{"formula": "Sr4As2O", "sg": "I4/mmm", "xc": "r2SCAN+rVV10", "formation energy from the elements [eV/atom]": -1.88}
{"formula": "LaFe2Pb", "sg": "P63/mmc", "xc": "GGA-PBEsol", "formation energy from the elements [eV/atom]": 0.13}
{"formula": "Cu2TiO4", "sg": "I4_1/amd", "xc": "r2SCAN+U", "formation energy from the elements [eV/atom]": -1.81}
{"formula": "MgZn2Be2Te5", "sg": "P-4m2", "xc": "SCAN", "formation energy from the elements [eV/atom]": -0.53}
{"formula": "BaPt3As3", "sg": "Pm-3n", "xc": "r²SCAN", "formation energy from the elements [eV/atom]": -0.68}
{"formula": "WMoN4", "sg": "Pm-3n", "case": "no spin", "xc": "r²SCAN", "formation energy from the elements [eV/atom]": -0.20}
{"formula": "1:2 ordered perovskite Ba3MgNb2O9", "xc": "B3LYP", "formation energy from the elements [eV/atom]": -3.19}
{"formula": "BaMg8Al4", "sg": "I4/mmm", "xc": "r²SCAN", "formation energy from the elements [eV/atom]": -0.09}
{"formula": "HfMn2O6", "sg": "P-31m", "xc": "r²SCAN", "remark": "not the ground state", "formation energy from the elements [eV/atom]": -2.61}
{"formula": "Ag2GeTe2S", "sg": "Cmc2_1", "xc": "r²SCAN", "formation energy from the elements [eV/atom]": -0.12}
{"formula": "Ti2Co2Cu2GaAl", "sg": "P-4m2", "xc": "GGA-PBEsol", "formation energy from the elements [eV/atom]": -0.40}
{"formula": "BiNi2O4", "sg": "Fd-3m", "xc": "r²SCAN", "formation energy from the elements [eV/atom]": -1.10}
{"formula": "Y2NiTe", "sg": "Cmcm", "xc": "r²SCAN", "formation energy from the elements [eV/atom]": -0.92}
{"formula": "RbCu2NiCl8", "sg": "P-3", "xc": "r2SCAN+U+rVV10", "formation energy from the elements [eV/atom]": -0.90}
{"formula": "TlBaScF6", "sg": "P312", "xc": "r²SCAN", "formation energy from the elements [eV/atom]": -3.66}
{"formula": "Ca3Pd4P4", "sg": "Immm", "xc": "r²SCAN", "formation energy from the elements [eV/atom]": -1.03}